Simulation summary

With DFT-PBEsol, we obtain for Zn₅S₃Se₂ (Cm, #8) a unit cell volume of 409.1 Å³ and a number of atoms in the cell of 20.
With r2SCAN+U, we obtain for ferrous phosphite (FeHPO₃) (P2₁, #4) a cell volume of 160.7 Å³, a number of atoms in the cell of 12 and a volume per atom of 13.39 Å³.
With DFT-r2SCAN, we obtain for InGaAlP3 (P63mc) a volume of the conventional unit cell (12 atoms) of 265.5 Å³.
With DFT-PBEsol, we obtain for Hf3Nb2C2N3 (Imm2) a cell volume V (20 atoms) of 225.7 Å³.